First-principles data

[r²SCAN+DMFT at 600 K with a fixed double counting, paramagnetic] hexagonal CoRh2 (P6_3/mmc): band gap of the paramagnetic state from DMFT = 0.0 eV, largest equal-time local moment along one axis in DMFT = 1.72 Bohr magnetons, largest long-lived local moment along one axis in paramagnetic DMFT = 1.00 Bohr magnetons
[DFT (r2SCAN)] orthorhombic TaVMo2B4 (Amm2): formation enthalpy = -0.71 eV/atom
[DFT (r2SCAN)] rhombohedral Sr3HoRhO6 (R-3c), at 300 kelvin: cubic anharmonic force as a percentage of the harmonic force at classical thermal displacements = 14, four-phonon percentage of the total scattering rate of heat-carrying phonons = 4, percentage contribution of tunneling to thermal conductivity = 8
[r²SCAN+rVV10] monoclinic K6AtCl5 (C2/m): valence-band separation Ev1 − Ev2 = 0.00 eV